We ran DFT (PBEsol) on monoclinic Ru<sub>2</sub>IrCo<sub>2</sub> in Cm and found that its unit cell volume (10 atoms) is 124.2 Å³.
We ran DFT (PBEsol) on tetragonal InGa<sub>2</sub>AlP<sub>4</sub> in I-42m and found that its unit cell volume is 342.0 Å³ and its number of formula units Z is 2.
When Y2SnTe in P4/mmm is calculated with DFT (r2SCAN), the unit cell volume is 119.4 Å³ and the number of formula units Z is 1.
We ran hybrid DFT (HSE06) on monoclinic ZrSiP<sub>2</sub> in Pm and found that its unit cell volume is 66.75 Å³ and its number of atoms in the cell is 4.
We ran DFT (PBE) on triclinic In<sub>2</sub>PAs in P1 and found that its unit cell volume is 224.0 Å³, its number of atoms in the cell is 8 and its volume per atom is 28.00 Å³.
We ran DFT (PBEsol) on In5As2Sb3 in R3m and found that its unit cell volume (hexagonal axes) is 960.6 Å³ and its number of formula units Z is 3.
When Al4PAs3 in R3m is calculated with PBE+D3, the unit cell volume (hexagonal axes) is 540.2 Å³, the number of formula units Z is 3 and the volume per atom is 22.51 Å³.
When cubic Sn<sub>3</sub>SiGe<sub>4</sub> in P-43m is calculated with DFT (PBEsol), the unit cell volume (8 atoms) is 212.4 Å³ and the volume per atom is 26.55 Å³.